| formula | space group | functional | unit cell volume (32 atoms) [Å³] | volume per atom [Å³] |
|---|---|---|---|---|
| monoclinic Ga3Br5 | Cc | r2SCAN+rVV10 | 1025 | 32.03 |